Task: estimate the r2SCAN result for ordered Ga$_{0.5}$Al$_{0.5}$As$_{0.5}$P$_{0.5}$ (#160) (for T = 300 K).
Answer: lattice thermal conductivity 50 W/(m K), isotopically pure lattice thermal conductivity 51 W/(m K), lattice thermal conductivity in 100 nm grains 16 W/(m K), lattice thermal diffusivity 30 mm²/s, isochoric heat capacity 1.68 MJ/(m³ K) and heat capacity weighted anharmonic linewidth percent of frequency 0.47

Task: estimate the r2SCAN result for SrRuO$_{4}$ (#141) (for T = 300 K).
Answer: lattice thermal conductivity 2.9 W/(m K), isotopically pure lattice thermal conductivity 2.9 W/(m K), lattice thermal conductivity in 100 nm grains 2.4 W/(m K), lattice thermal diffusivity 1.5 mm²/s, isochoric heat capacity 1.99 MJ/(m³ K) and heat capacity weighted anharmonic linewidth percent of frequency 5.2

Task: estimate the r2SCAN+rVV10 result for ordered Ba$_{0.25}$Ca$_{0.75}$Te (#194) (for T = 600 K).
Answer: lattice thermal conductivity 1.7 W/(m K), isotopically pure lattice thermal conductivity 1.7 W/(m K), lattice thermal conductivity in 100 nm grains 1.4 W/(m K), lattice thermal diffusivity 1.4 mm²/s, isochoric heat capacity 1.19 MJ/(m³ K) and heat capacity weighted anharmonic linewidth percent of frequency 3.5

Q: What does r2SCAN+rVV10 give for TaS$_{3}$ (#11) (for T = 600 K)?
A: The lattice thermal conductivity is 3.1 W/(m K), the isotopically pure lattice thermal conductivity is 3.1 W/(m K), the lattice thermal conductivity in 100 nm grains is 2.0 W/(m K), the lattice thermal diffusivity is 1.5 mm²/s, the isochoric heat capacity is 2.14 MJ/(m³ K) and the heat capacity weighted anharmonic linewidth percent of frequency is 5.5.

Q: What does r2SCAN give for ordered BaW$_{0.5}$Mo$_{0.5}$O$_{4}$ (#82) (for T = 300 K)?
A: The lattice thermal conductivity (a) is 2.3 W/(m K), the lattice thermal conductivity (b) is 2.3 W/(m K) and the lattice thermal conductivity (c) is 2.0 W/(m K).

Q: What does r2SCAN give for ordered Ba$_{0.5}$Ca$_{0.5}$Ga$_{2}$O$_{4}$ (#44) (for T = 300 K)?
A: The lattice thermal conductivity is 2.7 W/(m K), the isotopically pure lattice thermal conductivity is 2.7 W/(m K), the lattice thermal conductivity in 100 nm grains is 2.1 W/(m K), the lattice thermal diffusivity is 1.2 mm²/s, the isochoric heat capacity is 2.29 MJ/(m³ K) and the heat capacity weighted anharmonic linewidth percent of frequency is 2.5.

Task: estimate the r2SCAN result for M-GdTaO$_{4}$ (for T = 600 K).
Answer: lattice thermal conductivity (a) 3.3 W/(m K), lattice thermal conductivity (b) 2.4 W/(m K) and lattice thermal conductivity (c) 3.4 W/(m K)

Task: estimate the r2SCAN result for Na$_{2}$Er$_{2}$B$_{2}$TeO$_{10}$ (#14) (for T = 600 K).
Answer: lattice thermal conductivity (a) 1.6 W/(m K), lattice thermal conductivity (b) 2.0 W/(m K) and lattice thermal conductivity (c) 2.3 W/(m K)

Task: estimate the r2SCAN+U result for Y$_{2}$NiMnO$_{6}$ (#14) (for T = 600 K).
Answer: lattice thermal conductivity (a) 3.7 W/(m K), lattice thermal conductivity (b) 3.6 W/(m K) and lattice thermal conductivity (c) 3.8 W/(m K)

Q: What does r2SCAN+U+rVV10 give for arupite (Ni$_{3}$(PO$_{4}$)$_{2}$·8H$_{2}$O) (for T = 300 K)?
A: The lattice thermal conductivity (a) is 4.9 W/(m K), the lattice thermal conductivity (b) is 2.2 W/(m K) and the lattice thermal conductivity (c) is 7.3 W/(m K).

Task: estimate the r2SCAN result for cubic ZrOS (for T = 300 K).
Answer: lattice thermal conductivity 9.1 W/(m K), isotopically pure lattice thermal conductivity 9.4 W/(m K), lattice thermal conductivity in 100 nm grains 6.0 W/(m K), lattice thermal diffusivity 4.2 mm²/s, isochoric heat capacity 2.19 MJ/(m³ K) and heat capacity weighted anharmonic linewidth percent of frequency 0.76

Task: estimate the r2SCAN+rVV10 result for NiPSe$_{3}$ (#12) (for T = 300 K).
Answer: lattice thermal conductivity 7.7 W/(m K), isotopically pure lattice thermal conductivity 7.9 W/(m K), lattice thermal conductivity in 100 nm grains 4.4 W/(m K), lattice thermal diffusivity 4.4 mm²/s, isochoric heat capacity 1.76 MJ/(m³ K) and heat capacity weighted anharmonic linewidth percent of frequency 1.0